Formula, Space group, Functional, net magnetization μ₀M with unconstrained spin directions [T], Resultant moment per magnetic site with spin orientations relaxed [μB]
ZnFeInO4, R3m, r2SCAN+U, 0.00, 0.00
Sr3MnAsF5, R3m, r²SCAN, 0.00, 0.00